Calculated properties

## Sb2S3 in P2_1/m, isolated sheet, 2-layer stack
r2SCAN+D3(BJ) results
cleaving energy: 0.41 J/m2

## NbSn2S6 in P-31m, isolated sheet, 1-layer-thick film
r2SCAN+D3(BJ) results
cleaving energy: 0.31 J/m2

## InRhF6 in C2/m, isolated sheet, 1-layer-thick film
rVV10 results
cleaving energy: 0.32 J/m2

## Si2Se in Cmcm, isolated sheet, 1-layer-thick film
DFT (LDA) results
cleaving energy: 0.23 J/m2

## IrSnS4 in C2/m, sheet, 4 layers
r2SCAN+D3(BJ) results
cleaving energy: 0.39 J/m2

## ZrTe2 in R-3m, sheet, 1 layer
DFT (LDA) results
cleaving energy: 0.22 J/m2

## alpha-ZrI2, isolated sheet, 2-layer stack
rVV10 results
cleaving energy: 0.34 J/m2

## NbAsSe5 in P2_1/m, isolated sheet, 2-layer stack
rVV10 results
cleaving energy: 0.54 J/m2